Simulation summary

According to SevenNet-0 (machine-learned potential), Ti4O5 [I4/m] has a unit-cell volume of 184.0 Å³, a number of atoms in the cell of 18 and a volume per atom of 10.22 Å³.
According to PBE+D3(BJ), MgCu$_2$ [No. 191] has a unit cell volume (3 atoms) of 41.39 Å³.
According to RPBE, Pd2AgSn2 [P3m1] has a volume of the unit cell of 103.2 Å³, a number of formula units Z of 1 and a volume per atom of 20.65 Å³.
At the B3LYP level, HgBe$_3$S$_3$Se [No. 160] shows a unit cell volume (hexagonal axes, Z = 3) of 436.4 Å³.